With r2SCAN, we obtain for the Hf-V-Ga compound HfV2Ga4 (I4/mmm) a C11 of 248 GPa, a C12 of 113 GPa, a C13 of 53.6 GPa, a C33 of 236 GPa, a C44 of 86.1 GPa and a C66 of 145 GPa.
With HSE06, we obtain for Mg6Bi2AsN (Fm-3m) a calculated band-gap energy of 0.8 eV.
Calculations on C11H10MoNO4Pt (P-1) with r²SCAN+rVV10 yield an average QTAIM charge of N of -1.28 e, an average QTAIM charge of H of 0.07 e, an average QTAIM charge of Mo of 1.41 e, an average QTAIM charge of Pt of -0.03 e, an average QTAIM charge of C of 0.36 e and an average QTAIM charge of O of -1.20 e.
With r2SCAN, we obtain for the Th-Ni compound ThNi (Pnma) an ε2^inter(0.5 eV) of 112, an ε2^inter(0.75 eV) of 79, an ε2^inter(1 eV) of 61, an ε2^inter(1.25 eV) of 45, an ε2^inter(1.5 eV) of 34 and an ε2^inter(2 eV) of 23.
Calculations on H in an interstitial position in 2H-CuAlO2 (P63/mmc) with r²SCAN with HSE06 band edges yield a number of unpaired spins in charge state +1 of 0.00, a number of unpaired spins in charge state 0 of 1 and a number of unpaired spins in charge state -1 of 0.00.
Calculations on Mg2PN3 (Cmc21) with HSE06+D3 yield a calculated direct gap Eg^dir of 5.89 eV, a calculated density of 3.23 g/cm3 and an energy relative to the most stable decomposition products of -260 meV atom⁻¹.
With r²SCAN+rVV10, we obtain for PbS(100)/Ba2SnO4(001) a work of separation per unit area of 0.871 J m-2, a shortest distance across the interface of 2.72 Å and an interface dipole of 2.03 eV.
With HSE06 + spin-orbit coupling, we obtain for holes in zinc tantalum oxide (ZnTa2O6) (P42/mnm) a Seebeck coefficient at 600 K and a carrier concentration of 1e+18 cm⁻³ of 683 μV/K, a Seebeck coefficient at 600 K and a carrier concentration of 1e+19 cm⁻³ of 485 μV/K, a Seebeck coefficient at 600 K and a carrier concentration of 1e+20 cm⁻³ of 292 μV/K and a Seebeck coefficient at 600 K and a carrier concentration of 1e+21 cm⁻³ of 136 μV/K.
With AM05, we obtain for lanthanum copper indium oxide (LaCu2InO4) (P-3m1) (-3% biaxial strain in the (0001) plane) a volume of 15 Å³/atom.
With HSE06, we obtain for B2 PdAl (Pm-3m) a volume of 14 Å³/atom.
With r2SCAN, we obtain for the (100) surface of antiperovskite Ca3BiN (Pm-3m) (ending in half a plane of Ca2N over CaBi, from the bulk band edges) an E_vac − E_CBM of 1.5 eV.
With r²SCAN with HSE06 band edges, we obtain for a substitutional Co impurity at the Sn site in strontium tin oxide (SrSnO3) (Imma) (in the growth that favours it most) (remark: further charges may be stable; The perfect crystal gains by a distortion that a defect or a carrier set off in another calculation, so it is probably unstable at 0 K, and these numbers are for the undistorted form) a midgap formation energy of 1.49 eV.
With r2SCAN, we obtain for NiZn3 (I4/mmm) a reflectance at 450 nm of 54 %, a reflectance at 550 nm of 52 %, a reflectance at 633 nm of 50 % and a reflectance at 650 nm of 49 %.
With HSE06, we obtain for magnesium zinc sulfide (MgZn3S4) (I-42m) a high-frequency dielectric constant of 4.74, a refr. index of 2.18, a Δn of 0.001, a sub-gap reflectivity R of 0.137 and an electronic polarizability of 21.5 Å³ per formula unit.
With r²SCAN+rVV10, we obtain for mercury niobium fluoride (Hg2NbF6) (P-31m) a reflectance at 450 nm of 18 %, a reflectance at 550 nm of 8 %, a reflectance at 633 nm of 4 % and a reflectance at 650 nm of 4 %.
Calculations on a (100) slab of strontium boride (SrB6) (Pm-3m) (terminated by a half layer of Sr over B) with r2SCAN yield a surface formation energy of 2.7 J m-2.
Calculations on La2NiAgC (P4/mmm) with r2SCAN yield a wavelength of the dip in R(λ) of 660 nm and a reflectance at the local minimum of the reflection spectrum of 49 %.
Calculations on the Nb-Co compound Nb7Co6 (R-3m) (-1% uniaxial strain along [1-100]) with PET-OMAD-S (machine-learned potential) yield a volume of 14 Å³/atom.
Calculations on a configurationally random alloy of ZrxMn1−xO2 (x = 0.875) (P21/c) with r2SCAN yield a ΔH_mix of 40.6 meV atom⁻¹, a solid-solution interaction parameter W of 1.113 eV per shared site, a net spin moment ms of 0.00 μB/atom, a calculated density of 5.70 g/cm3 and a departure of the cell volume from Vegard's law (positive if larger) of 0.7 %.
With r²SCAN+rVV10 shifted to the HSE06 gap, we obtain for C14H22N2NiO4S4 (P-1) a calculated excess of the optical onset over the energy gap of 0.12 eV, a threshold energy for direct absorption of 10 per micrometer of 2.87 eV, an optical absorption coefficient for vertical transitions at a wavelength of 589 nm of 0.00 per μm and an ideal solar cell efficiency η (thickness L = 0.5 μm, direct absorption) of 6.5 %.
Calculations on the (110) surface of B2 ScIr (Pm-3m) (9.0 Å film) with SCAN+rVV10 yield a work function Φ of 4.4 eV.
Calculations on Zr3GeO8 (P-43m) with MACE-MPA-0 (machine-learned potential) yield a bulk modulus of 230 GPa.
With r2SCAN, we obtain for Ca5Mg4Zn (P4/mmm) a mean imaginary part of the interband dielectric function from 800 to 2500 nm of 8.5.
Calculations on a (110) slab of europium gadolinium telluride (EuGd2Te4) (P2/m) with r2SCAN yield a surface formation energy of 0.5 J m-2.
Calculations on a (10-10) slab of barium gallium oxide (BaGa2O4) (P6322) (terminated by Ga2O3 over Ga2O3, from the bulk band edges) with HSE06 yield a surface ionisation energy of 7.9 eV.
Calculations on Al4Sb3As (P21) with r2SCAN (remark: doubtful: the gap is so narrow that the bands may be inverted) yield an orientationally averaged effective hole mass (harmonic average) of 0.114 m₀.
With r2SCAN, we obtain for strontium magnesium platinum germanide (SrMg2Pt4Ge4) (I-42m) a volume-normalized absorption cross section of a small nanosphere in water (400–700 nm) of 13 μm²/μm³ and a volume-normalized absorption cross section of a small nanosphere in water (700–1350 nm) of 4.1 μm²/μm³.
Calculations on InTiSbO6 (P-31c) with r2SCAN yield a bulk modulus of 177 GPa.
Calculations on CaAl2Si2-type BaMg2As2 with r²SCAN+rVV10 yield a mh* (ab plane) of 0.55 m₀ and a hole effective mass along [001] of 0.80 m₀.
Calculations on CsLaCdBr6 (P-31c) with r²SCAN+rVV10 yield a shortest Cd–Br bond length of 2.79 Å, a shortest La–Br bond length of 2.95 Å and a shortest Cs–Br bond length of 3.56 Å.
Calculations on Ti2Au8Al (Immm) with r2SCAN yield a product of resistivity and electron mean free path along the least favourable axis of 40.0 ×10⁻¹⁶ Ω m².
With r²SCAN+rVV10 with HSE06 band edges, we obtain for a Se-on-Zn antisite in cadmium zinc selenide (CdZnSe2) (Cm) (site 2a at 0.75 0 0.24) (remark: further charges may be stable) a trap level Et − Ev (+2/+1) of 0.07 eV, a trap depth Ec − Et (+2/+1) of 1.78 eV, a trap level Et − Ev (+1/0) of 0.53 eV, a trap depth Ec − Et (+1/0) of 1.32 eV, a trap level Et − Ev (0/-2) of 1.52 eV and a trap depth Ec − Et (0/-2) of 0.33 eV.